DFT results

Compound  Space group  Functional  Result
Co8Zn  I4/mmm  r2SCAN  volume of the conventional unit cell (Z = 2) 199.1 Å³
Sc2BN3  C2/m  HSE06  unit-cell volume (24 atoms) 257.6 Å³; volume per atom 10.73 Å³
GdCoSn2  Cmcm  r2SCAN  unit cell volume 336.6 Å³; number of formula units Z 4
Cu3In2Ag  Amm2  PBEsol  volume of the unit cell (Z = 2) 186.6 Å³; volume per atom 15.55 Å³
LiMnGe2O6  C2/c  r²SCAN+U  volume of the conventional unit cell 450.8 Å³; number of atoms in the cell 40
Y2Co12P7  P-6  r2SCAN  cell volume 249.5 Å³; number of formula units Z 1
ordered Sc0.5Ga0.5N  P4/mmm  PBE  unit cell volume 43.20 Å³; number of atoms in the cell 4; volume per atom 10.80 Å³
Cd3S2Te  P3m1  PET-OMat-S (machine-learned potential)  unit cell volume 176.0 Å³; number of formula units Z 1
Sc2NbMoC3H  R3m  r2SCAN  cell volume V (hexagonal axes, Z = 3) 274.6 Å³; volume per atom 11.44 Å³
Hf2BN  P2_1/m  PET-OMat-S (machine-learned potential)  volume of the conventional unit cell (8 atoms) 98.78 Å³
MgZr2In7  P4/m  r2SCAN  cell volume (Z = 2) 448.2 Å³; volume per atom 22.41 Å³
Cu4OS  P-43m  PET-OMAD-S+D3(BJ) (machine-learned potential)  unit cell volume (Z = 1) 90.67 Å³
BaPtCd  P4/nmm  r2SCAN  conventional cell volume (Z = 2) 164.0 Å³
CrTiO4  Pmn21  r²SCAN+U  unit-cell volume (12 atoms) 130.6 Å³; volume per atom 10.88 Å³
Sc3InGa2N6  Amm2  r2SCAN  unit cell volume 266.2 Å³; number of atoms in the cell 24
Sr2Mg2HfScPt4  C222  PBEsol  volume of the unit cell (20 atoms) 439.0 Å³; volume per atom 21.95 Å³
In4Sn3O12  P-1  r²SCAN+rVV10  cell volume V (Z = 2) 459.0 Å³
C16 Zr2Ni  -  HSE06  unit cell volume 219.2 Å³; number of formula units Z 4
CaC6  P6/mmm  r2SCAN  unit-cell volume (Z = 1) 72.66 Å³; volume per atom 10.38 Å³
K2CuVS4  Fddd  r2SCAN  unit cell volume (Z = 8) 1595 Å³
Cd4S3Te  P-4m2  r2SCAN  volume of the conventional unit cell 220.9 Å³; number of formula units Z 1
LaYIrGa  Amm2  r2SCAN  unit cell volume 193.9 Å³; number of formula units Z 2
Cs2RbBiF6  Fm-3m  r2SCAN  volume of the unit cell (40 atoms) 944.8 Å³
Lu2AcCu3Si3  P-6m2  r2SCAN  volume of the unit cell 172.2 Å³; number of formula units Z 1